DFT results

Q: What does r²SCAN give for KLaZr₂O₆ (#8)?
A: The theoretical density is 5.44 g/cm3, the formation energy with respect to competing phases is 4 meV atom⁻¹ and the cohesion energy is 6.79 eV atom⁻¹.

Task: estimate the PBE result for UFe₂SiC (#63).
Answer: theoretical density 10.00 g/cm3, formation energy with respect to competing phases -39 meV atom⁻¹, cohesion energy 6.09 eV atom⁻¹ and Fermi-level density of states 1.25 per eV per atom

Task: estimate the r²SCAN result for ScZrAl₂ (#123).
Answer: theoretical density 4.11 g/cm3, cohesion energy 4.68 eV atom⁻¹ and Fermi-level density of states 0.71 per eV per atom

Q: What does r²SCAN give for LiFeAlSi (#216) (nonmagnetic calculation)?
A: The theoretical density is 4.27 g/cm3, the cohesion energy is 3.72 eV atom⁻¹ and the Fermi-level density of states is 0.854 per eV per atom.

Task: estimate the r²SCAN result for VCoGa₈ (#221).
Answer: theoretical density 6.37 g/cm3, formation energy with respect to competing phases -9 meV atom⁻¹, cohesion energy 3.39 eV atom⁻¹ and Fermi-level density of states 0.22 per eV per atom

Task: estimate the r²SCAN+rVV10 result for Cs₃Au₃Bi₂ (#166).
Answer: theoretical density 7.95 g/cm3, formation energy with respect to competing phases -19 meV atom⁻¹ and cohesion energy 2.81 eV atom⁻¹

Task: estimate the r²SCAN result for Li5AuO4 (I-4).
Answer: theoretical density 5.09 g/cm3 and cohesion energy 3.88 eV atom⁻¹

Q: What does r²SCAN give for Ti₂O (#146)?
A: The theoretical density is 5.09 g/cm3, the formation energy with respect to competing phases is 19 meV atom⁻¹, the cohesion energy is 6.04 eV atom⁻¹ and the Fermi-level density of states is 0.33 per eV per atom.
Experimentally, Ti2O (hexagonal, P-3m1) has a density of 5 g/cm³ (X-ray density).

Q: What does r²SCAN+rVV10 give for RbNaSb2S4 (P2/c)?
A: The theoretical density is 3.64 g/cm3 and the cohesion energy is 3.29 eV atom⁻¹.

Task: estimate the r²SCAN+rVV10 result for La₃Ge₃I₂ (#12).
Answer: theoretical density 6.25 g/cm3, formation energy with respect to competing phases 23 meV atom⁻¹, cohesion energy 4.69 eV atom⁻¹ and Fermi-level density of states 0.27 per eV per atom

Task: estimate the r²SCAN+rVV10 result for CsTlPb2F6 (R3).
Answer: theoretical density 7.06 g/cm3, formation energy with respect to competing phases 28 meV atom⁻¹ and cohesion energy 3.97 eV atom⁻¹

Task: estimate the PBE result for Ni2Mn5O12 (P-1).
Answer: theoretical density 5.08 g/cm3

Task: estimate the PBE result for MnCoB (#69).
Answer: theoretical density 7.81 g/cm3, formation energy with respect to competing phases 32 meV atom⁻¹, cohesion energy 5.36 eV atom⁻¹ and Fermi-level density of states 0.82 per eV per atom

Q: What does r²SCAN give for LaScCo₄B₄ (#123)?
A: The theoretical density is 6.62 g/cm3, the formation energy with respect to competing phases is 4 meV atom⁻¹, the cohesion energy is 5.66 eV atom⁻¹ and the Fermi-level density of states is 0.30 per eV per atom.

Task: estimate the r²SCAN+rVV10 result for La₂O₂Te (#139).
Answer: theoretical density 6.57 g/cm3, formation energy with respect to competing phases -220 meV atom⁻¹ and cohesion energy 6.67 eV atom⁻¹

Q: What does r²SCAN+U give for FeSbO₄ (#13)?
A: The theoretical density is 5.39 g/cm3 and the formation energy with respect to competing phases is 64 meV atom⁻¹.
In experiments on FeSbO4 (rutile, P42/mnm), the density is 6 g/cm³ (powder).

Task: estimate the PBE result for RbEuGdF₆ (#174).
Answer: theoretical density 6.07 g/cm3, formation energy with respect to competing phases 11 meV atom⁻¹ and cohesion energy 5.15 eV atom⁻¹

Q: What does r²SCAN give for Ba₂SrCu₃O₆ (#12)?
A: The theoretical density is 6.02 g/cm3, the formation energy with respect to competing phases is 18 meV atom⁻¹ and the cohesion energy is 4.75 eV atom⁻¹.

Task: estimate the r²SCAN+rVV10 result for Sr₄Ca₅ (#164).
Answer: theoretical density 2.10 g/cm3, formation energy with respect to competing phases 21 meV atom⁻¹, cohesion energy 2.08 eV atom⁻¹ and Fermi-level density of states 0.74 per eV per atom

Q: What does r²SCAN give for RbNa₂TaS₄ (#121)?
A: The theoretical density is 3.24 g/cm3, the formation energy with respect to competing phases is 13 meV atom⁻¹ and the cohesion energy is 4.23 eV atom⁻¹.

Q: What does r²SCAN+U give for K3CoF6 (P2/m)?
A: The theoretical density is 2.81 g/cm3 and the formation energy with respect to competing phases is 51 meV atom⁻¹.
Experimentally, K3CoF6 (cubic, Fm-3m) has a density of 3.11 g/cm³.

Q: What does r²SCAN give for YMgZn₂ (#225)?
A: The theoretical density is 5.18 g/cm3, the formation energy with respect to competing phases is -21 meV atom⁻¹, the cohesion energy is 2.55 eV atom⁻¹ and the Fermi-level density of states is 0.31 per eV per atom.

Q: What does r²SCAN+D4 give for ZnSbO₂Cl (#99)?
A: The theoretical density is 4.94 g/cm3 and the formation energy with respect to competing phases is 19 meV atom⁻¹.

Task: estimate the r²SCAN+rVV10 result for RbMnTaS4 (Ama2).
Answer: theoretical density 3.75 g/cm3, formation energy with respect to competing phases 70 meV atom⁻¹ and cohesion energy 4.76 eV atom⁻¹

Q: What does PBE give for Cs5AuTe2 (R-3m)?
A: The theoretical density is 3.77 g/cm3, the formation energy with respect to competing phases is 19 meV atom⁻¹ and the cohesion energy is 2.27 eV atom⁻¹.

Task: estimate the r²SCAN result for BaCeCl₃F₃ (#174).
Answer: theoretical density 4.38 g/cm3, formation energy with respect to competing phases 107 meV atom⁻¹ and cohesion energy 4.79 eV atom⁻¹

Q: What does r²SCAN+rVV10 give for RaNiO2 (Cmcm)?
A: The theoretical density is 8.01 g/cm3, the formation energy with respect to competing phases is -99 meV atom⁻¹ and the cohesion energy is 5.09 eV atom⁻¹.

Task: estimate the r²SCAN result for BeP₂O₆ (#96).
Answer: theoretical density 2.63 g/cm3, formation energy with respect to competing phases 19 meV atom⁻¹ and cohesion energy 5.55 eV atom⁻¹

Task: estimate the r²SCAN+rVV10 result for TlLu(SO₄)₂ (#148).
Answer: theoretical density 5.53 g/cm3, formation energy with respect to competing phases 10 meV atom⁻¹ and cohesion energy 5.07 eV atom⁻¹

Q: What does r²SCAN+rVV10 give for MnNi₂P₂ (#69)?
A: The theoretical density is 6.17 g/cm3, the cohesion energy is 4.54 eV atom⁻¹ and the Fermi-level density of states is 0.339 per eV per atom.

Q: What does PBEsol give for Ga₂AlSbAs₂ (#119)?
A: The theoretical density is 4.917 g/cm3, the avg. NN distance rNN is 2.501 angstrom, the lattice constant a is 4.128 angstrom, the cell parameter along the c axis is 17.36 angstrom and the mean distance between the antimony site and the 4 closest atoms is 2.602 angstrom.

Task: estimate the r²SCAN+rVV10 result for Nb₂CS₂ (#166).
Answer: theoretical density 5.47 g/cm3, cohesion energy 6.50 eV atom⁻¹ and Fermi-level density of states 0.157 per eV per atom